DFT-r2SCAN gives Ti2VPt [P4/mmm] a total spin moment per formula unit of 0.00 μB. r2SCAN+U gives Ni<sub>4</sub>Mg<sub>2</sub>SiO<sub>8</sub> [I4/mmm, #139] a total spin moment per formula unit of 0.00 μB. DFT-PBE gives AgCo [Pm-3m, #221] (remark: another spin order may be lower) a total spin moment per formula unit of 1.74 μB. DFT-r2SCAN gives PdIr<sub>3</sub>La<sub>6</sub> [Amm2, #38] a total spin moment per formula unit of 0.00 μB. r2SCAN+rVV10 gives H<sub>6</sub>B<sub>8</sub>O<sub>15</sub> [Pc, #7] a total spin moment per formula unit of 0.00 μB. DFT-r2SCAN predicts that In<sub>13</sub>P<sub>11</sub>S<sub>3</sub> [P3, #143] has a total spin moment per formula unit of 0.00 μB. DFT-PBEsol gives RuCo4Ni [Amm2] (remark: another spin order may be lower) a total spin moment per formula unit of 6.20 μB. DFT-r2SCAN gives Zn4N2BrCl [P21] a total spin moment per formula unit of 0.00 μB. r2SCAN+rVV10 predicts that Bi<sub>5</sub>Se<sub>8</sub> [F-43m, #216] (remark: the magnetic order is undecided) has a total spin moment per formula unit of 0.73 μB. DFT-r2SCAN gives InAu<sub>3</sub>Pt<sub>4</sub> [P4/mmm, #123] a total spin moment per formula unit of 0.00 μB. r2SCAN+rVV10 predicts that C<sub>17</sub>H<sub>15</sub>ClCuN<sub>2</sub>O<sub>2</sub> [P-1, #2] has a total spin moment per formula unit of 0.00 μB. DFT-r2SCAN gives GaNi<sub>3</sub>CoGe<sub>3</sub> [R3, #146] a total spin moment per formula unit of 0.00 μB. DFT-r2SCAN predicts that TiNbO<sub>7</sub>P [P2<sub>1</sub>, #4] has a total spin moment per formula unit of 0.00 μB. r2SCAN+rVV10 gives GaRbBr<sub>4</sub> [Pnma, #62] a total spin moment per formula unit of 0.00 μB. DFT-r2SCAN gives SnCoRu<sub>2</sub> [Fm-3m, #225] a total spin moment per formula unit of 3.95 μB. PBE+U gives NiAgNa<sub>3</sub>O<sub>3</sub> [Cc, #9] (remark: another spin order may be lower) a total spin moment per formula unit of 2.0 μB.